Task: estimate the r²SCAN result for tetragonal NaSc(CO₃)₂ (No. 115).
Answer: cell volume V 162.4 Å³, number of atoms in the cell 10 and volume per atom 16.24 Å³

Task: estimate the r²SCAN result for hexagonal BiTa₇O₁₉ (No. 188).
Answer: unit cell volume (54 atoms) 673.4 Å³

Q: What does PBEsol give for tetragonal RbIn₃₁ (No. 139)?
A: The unit cell volume (64 atoms) is 1678 Å³.

Q: What does r²SCAN give for tetragonal LaMg₃Rh₄ (No. 123)?
A: The unit-cell volume (8 atoms) is 133.4 Å³.